LaCe₂CuN₄ [Cmcm, orthorhombic] / r²SCAN / electron density-of-states effective mass: 9.2 m_e / conduction-band effective DOS at 300 K: 7e+20 per cm³ / energy difference between the first and second conduction bands: 0.00 eV / hole effective mass m_h*: 2.5 m_e / hole density-of-states effective mass: 7.0 m_e / valence band effective density of states N_v at 300 K: 4.6e+20 per cm³
TaPd₃Au₄ [C2/m, monoclinic] / r²SCAN / imaginary part of the interband dielectric function at 3 eV: 16 / imaginary part of the interband dielectric function at 5 eV: 6.8